Calculated properties

Task: estimate the r2SCAN result for Fe5Pt3 (space group Cmmm).
Answer: unit cell volume 217.1 Å³, number of atoms in the cell 16 and volume per atom 13.57 Å³

Task: estimate the r2SCAN result for rock-salt titanium carbide (space group Fm-3m, #225).
Answer: unit cell volume (Z = 4) 81.05 Å³ and volume per atom 10.13 Å³

Q: What does HSE06 give for InCdMoF6 (space group P312, #149)?
A: The unit cell volume (9 atoms) is 171.3 Å³ and the volume per atom is 19.03 Å³.

Task: estimate the r2SCAN result for CaSb2 (space group P21/m).
Answer: volume of the unit cell (6 atoms) 176.4 Å³